Computed values

[r2SCAN+rVV10] Nb3Ir2Se10 in P-1: electronic DOS at the Fermi energy = 0.30 per eV per atom
[r²SCAN] HfCuGa in P-6m2: electronic DOS at the Fermi energy = 0.20 per eV per atom
[r²SCAN] Ag3Hf3S8 in R-3m: electronic DOS at the Fermi energy = 0.39 per eV per atom
[r²SCAN] LaIrPdSn2 in P4/nmm: electronic DOS at the Fermi energy = 0.45 per eV per atom
[r²SCAN] orthorhombic Ga3Rh2Y in Cmcm: electronic DOS at the Fermi energy = 0.36 per eV per atom
[r²SCAN] monoclinic Pd8Pt2Te in C2/m: electronic DOS at the Fermi energy = 1.05 per eV per atom
[r²SCAN] MnTi4Se8 in F-43m: electronic DOS at the Fermi energy = 0.48 per eV per atom
[r2SCAN+U+rVV10] monoclinic AgBaBr5Cu in C2/c: electronic DOS at the Fermi energy = 0.36 per eV per atom
[r²SCAN] orthorhombic Mg2NiP2Rh in Ibam: electronic DOS at the Fermi energy = 0.48 per eV per atom
[r²SCAN] orthorhombic Ba3Ge5 in Cmcm: electronic DOS at the Fermi energy = 0.44 per eV per atom
[r²SCAN] tetragonal GeMnRh2 in P4/mmm: electronic DOS at the Fermi energy = 0.36 per eV per atom
[r2SCAN+rVV10] Y5NiBi2 in Pnma: electronic DOS at the Fermi energy = 0.57 per eV per atom
[r²SCAN] orthorhombic BaN4NiZr2 in Cmcm: electronic DOS at the Fermi energy = 0.12 per eV per atom
[r²SCAN] hexagonal tricopper antimonide in P63/mmc: electronic DOS at the Fermi energy = 0.24 per eV per atom
[r²SCAN] monoclinic AlCu6Zn3 in P21/m: electronic DOS at the Fermi energy = 0.26 per eV per atom
[r²SCAN] hexagonal LuPtSn in P-62m: electronic DOS at the Fermi energy = 0.29 per eV per atom
[r²SCAN] monoclinic C3LaScW2 in Cm: electronic DOS at the Fermi energy = 0.20 per eV per atom
[r²SCAN] orthorhombic Au3GaSi in Cmcm: electronic DOS at the Fermi energy = 0.38 per eV per atom
[r²SCAN] tetragonal MnNi9Sb2 in P4/mmm: electronic DOS at the Fermi energy = 0.49 per eV per atom
[r²SCAN] Cr2GaC in R3m: electronic DOS at the Fermi energy = 0.45 per eV per atom
[r2SCAN+rVV10] trigonal Mo3S4Se2Te2W in P3m1: electronic DOS at the Fermi energy = 0.062 per eV per atom
[r²SCAN] Sr4CaPd2 in Ima2: electronic DOS at the Fermi energy = 0.54 per eV per atom
[r²SCAN] monoclinic Na3PaS6Sc2 in C2/m: electronic DOS at the Fermi energy = 0.43 per eV per atom
[r²SCAN] orthorhombic Fe5IrNi6 in Immm: electronic DOS at the Fermi energy = 0.59 per eV per atom